DFT results

compound	symmetry	case	measured	method	remark	result
AlSnAsO4	#62	-	-	r2SCAN+rVV10	-	calculated direct band gap 2.09 eV
Nd2Te3	#62	on the r2SCAN+rVV10 structure	Nd2Te3 (Th3P4 type, I-43d): band gap 0.6 eV	DD-r2SCANH	4f levels left out	calculated direct band gap 0.49 eV
FeAsP	#31	-	-	HSE06	-	calculated direct band gap 1.72 eV; calculated Eg (with SOC) 1.35 eV
CaMg2Bi2	P-3m1	on the r2SCAN+rVV10 structure	-	G0W0 from r2SCAN, plus r2SCAN's shift by spin-orbit coupling	-	calculated direct band gap 0.94 eV
KIrBeH6	#149	-	-	HSE06	-	calculated direct band gap 4.17 eV; calculated Eg (with SOC) 3.23 eV; calculated minimum direct band gap with spin-orbit coupling 3.75 eV
CsPbTbCl6	#149	-	-	HSE06	4f levels left out	calculated direct band gap 5.63 eV
Cu2ScO4	#15	-	-	HSE06	-	calculated direct band gap 1.99 eV
Na2PbMnCl6	#146	-	-	HSE06	-	calculated direct band gap 4.87 eV; calculated Eg (with SOC) 4.08 eV